Simulation summary

r²SCAN predicts that Hf4Ge2CN (P-3m1) (remark: metallic, and in good metals electrons carry most of the heat) has a bulk over shear modulus of 1.75, a longitudinal sound speed of 5.06 km/s, a transverse sound speed of 2.88 km/s, a mean sound speed of 3.20 km/s, a Debye temperature of 382 K and a minimum lattice thermal conductivity of 0.97 W/(m K).

r2SCAN+rVV10 gives CuMgInTe3 (Cm) (at 300 K) a median free path (heat carriers) of 110 nm, a median speed (heat carriers) of 1.8 km/s and a median lifetime (heat carriers) of 61 ps.

r2SCAN+D3(BJ) predicts that InSe (C2/m) has a shear modulus (Hill average) of 14.73 GPa, a Young's modulus (Hill average) of 37.42 GPa and a Poisson's ratio (Hill average) of 0.270.

evGW0@r2SCAN gives Ga2O4Sr (No. 62) a computed smallest direct gap of 5.050 eV.

r²SCAN predicts that AlNb4Sb2 (No. 140) has an absorption of a small sphere in water (400 to 700 nm) of 11 μm²/μm³ and an absorption of a small sphere in water (700 to 1350 nm) of 3.7 μm²/μm³.

r²SCAN gives CaCuGeLiS4 (No. 7) (remark: without LO-TO splitting) a highest zone-center phonon frequency of 412 cm-1.

r²SCAN predicts that Ba3Ga2O8Y (No. 12) has an electrons per atom (filled shells, Ba 5p) of 5.9, a band centre from the valence band top (filled shells, Ba 5p) of -10.57 eV, an electrons per atom (filled shells, Y 4d) of 1.3, a band centre from the valence band top (filled shells, Y 4d) of -2.02 eV, an electrons per atom (filled shells, Ga 4s) of 0.5 and a band centre from the valence band top (filled shells, Ga 4s) of -4.92 eV.

r²SCAN gives ordered SrPd2Ge0.5Si1.5 (No. 115) an interband ε2 (3 eV) of 3.7 and an interband ε2 (5 eV) of 6.1.

r2SCAN+rVV10 gives the (110) surface of CsSbSe2 (P21/c) (ending in CsSe over SbSe) a tensile surface stress averaged over directions of 0.1 N/m.

r²SCAN predicts that B2EuF10H (No. 11) has an electrons per atom (filled shells, Eu 5d) of 0.9, a band centre from the valence band top (filled shells, Eu 5d) of -3.54 eV, an electrons per atom (filled shells, Eu 4f) of 6.1, a band centre from the valence band top (filled shells, Eu 4f) of -0.65 eV, an electrons per atom (filled shells, B 2p) of 0.8 and a band centre from the valence band top (filled shells, B 2p) of -5.25 eV.

r²SCAN predicts that Au2CuLa2 (No. 12) has a width of hyperbolic range of 0.00 eV and a mean interband ε2 from 800 to 2500 nm of 44.

rev-vdW-DF2 gives InSeCl (P3m1) (remark: doubtful) a hole mass (harmonic mean over directions) of 0.488 m_e.